Within r2SCAN, LaZrSbO6 in P-31c, no. 163 is found to have a Sb 5s orbital occupancy per atom of 0.7, a centre of gravity of the occupied Sb 5s states with respect to the top of the valence band of -7.02 eV, a Sb 5p orbital occupancy per atom of 1.0, a centre of gravity of the occupied Sb 5p states with respect to the top of the valence band of -3.99 eV, an O 2p orbital occupancy per atom of 4.9 and a centre of gravity of the occupied O 2p states with respect to the top of the valence band of -1.64 eV. SrZn(AsO4)(OH) in P212121 was studied in r2SCAN, where its As 4p orbital occupancy per atom equals 1.2, its centre of gravity of the occupied As 4p states with respect to the top of the valence band equals -4.78 eV, its O 2p orbital occupancy per atom equals 5.1 and its centre of gravity of the occupied O 2p states with respect to the top of the valence band equals -2.70 eV. Within r2SCAN, Na3Pb2US6 in C2/m, no. 12 is found to have a Pb 6s orbital occupancy per atom of 1.9, a centre of gravity of the occupied Pb 6s states with respect to the top of the valence band of -6.34 eV, a Pb 6p orbital occupancy per atom of 1.5, a U 6d orbital occupancy per atom of 2.6, a U 5f orbital occupancy per atom of 2.8 and a centre of gravity of the occupied U 5f states with respect to the top of the valence band of -0.76 eV. Pb3I4Br2 in R-3m was studied in r2SCAN+rVV10, where its Pb 6s orbital occupancy per atom equals 2.0, its centre of gravity of the occupied Pb 6s states with respect to the top of the valence band equals -6.83 eV, its Pb 6p orbital occupancy per atom equals 1.5, its I 5p orbital occupancy per atom equals 5.3, its centre of gravity of the occupied I 5p states with respect to the top of the valence band equals -1.45 eV and its Br 4p orbital occupancy per atom equals 5.4.